* monoclinic TiICl<sub>3</sub> (space group P2<sub>1</sub>/m, monoclinic): r2SCAN + SOC valence spin splitting 0.00 meV, valence spin splitting coefficient α 0.00 eV Å, conduction spin splitting 0.00 meV, conduction spin splitting coefficient α 0.00 eV Å
* PI3 (space group P63): r2SCAN + SOC valence spin splitting 130 meV, conduction spin splitting 34 meV
* orthorhombic C<sub>4</sub>H<sub>4</sub>O<sub>6</sub>Pb (space group P2<sub>1</sub>2<sub>1</sub>2<sub>1</sub>, orthorhombic): r2SCAN + SOC valence spin splitting 0.00 meV, conduction spin splitting 22 meV, conduction spin splitting coefficient α 0.17 eV Å